Simulation summary

r2SCAN with HSE06 band edges gives substitutional Mg on the Be site (Mg_{Be}) in zinc-blende BeTe (defect formation energy minimized over growth conditions) a defect formation energy E^f for a mid-gap Fermi level of 0.73 eV. r2SCAN with HSE06 band edges gives the O vacancy (V_{O}) in Ba2Zr7O16 (space group R-3, No. 148) (at (0.01, 0.29, 0.14), Wyckoff 18f, defect E_form minimized over allowed chemical potentials) (remark: further charges may be stable) a defect formation energy E^f for a mid-gap Fermi level of -1.28 eV. r2SCAN with HSE06 band edges gives the In vacancy (V_{In}) in Sr2InTaO6 (space group C2/m, No. 12) (defect formation energy minimized over growth conditions) (remark: further charges may be stable) a defect formation energy E^f for a mid-gap Fermi level of 0.68 eV. r2SCAN+rVV10 with HSE06 band edges gives Se on the S site (Se_{S}) in Cd4Se3S (space group Pmn21, No. 31) (defect formation energy minimized over growth conditions) a defect formation energy E^f for a mid-gap Fermi level of -0.03 eV.